Compound	Symmetry	Method	Result
Hf1 O4 Si1	No. 65	PBE	volume of the conventional unit cell (12 atoms) 125.0 Å³; volume per atom 10.42 Å³
Ca2 Cu3 Rh1	No. 166	r²SCAN	volume of the conventional unit cell (hexagonal axes, Z = 3) 302.6 Å³; volume per atom 16.81 Å³
C1 Zr1	No. 191	LDA	volume of the conventional unit cell 78.35 Å³; number of atoms in the cell 6; volume per atom 13.06 Å³
hexagonal MgB$_{2}$	-	SevenNet-l3i5 (machine-learned potential)	volume of the conventional unit cell 28.85 Å³; number of formula units Z 1; volume per atom 9.617 Å³
Ga1 Pt1 Se3	No. 156	r²SCAN+rVV10	volume of the conventional unit cell 229.3 Å³; number of formula units Z 2; volume per atom 22.93 Å³
Ca1 F2	No. 225	BLYP	volume of the conventional unit cell (12 atoms) 172.6 Å³
Ge3 N2 Sc8 Sn1	No. 38	PET-MAD-S 1.6 (machine-learned potential)	volume of the conventional unit cell 524.2 Å³; number of formula units Z 2
LiEuSb	Pnma	PBE+U	volume of the conventional unit cell (12 atoms) 323.8 Å³
Al3 As3 P1 Sb1	No. 6	PBEsol	volume of the conventional unit cell (Z = 1) 186.3 Å³
Ga1 Ir2 Sc1	No. 225	MS2	volume of the conventional unit cell 237.8 Å³; number of formula units Z 4
Hf3 Pt6 Ti1	No. 38	MACE-MPA-0 (machine-learned potential)	volume of the conventional unit cell 348.1 Å³; number of formula units Z 2
Ti5C2N3	P-6m2	r²SCAN	volume of the conventional unit cell (10 atoms) 101.2 Å³